Calculated properties

When monoclinic YNbO$_4$ (yttrium niobate) in P2/c is calculated with r²SCAN, the mean distance from the Y site to its 8 nearest neighbours is 2.362 Å.